With DFT (PBEsol), we obtain for NaSbF6 [Fm-3m] a wavenumber of the lowest-lying optical phonon at the Brillouin zone centre (negative if imaginary) of -26.00 cm⁻¹.